Computed values

crystal, symmetry, case, method, remark, result
C49-TiSi2(010)/Si(001) interface with Se substituted for Si, -, 0.84×10¹⁴ atoms/cm², DFT (r2SCAN), the contact is strongly strained; the reference site may not be converged; an idealized interface; this method failed its lab check, energy change on moving the impurity from bulk silicon to the interface -2.91 eV; E_interface − E_bulk(C49-TiSi2) of the dopant -2.62 eV
CsTmS2, "R-3m, no. 166", "Cl-for-S substitution (Cl_S), optimal growth conditions for forming the defect", r²SCAN+rVV10 with HSE06 band edges, -, formation energy with the Fermi level at midgap -0.40 eV
TaSe2, -, "S-for-Se substitution (S_Se) in a sheet, substitution level 1/24", hybrid DFT (HSE06), -, work function φ 5.68 eV
MnPuF6, "Fm-3m, no. 225", -, hybrid DFT (HSE06), -, calculated band gap E_g 2.68 eV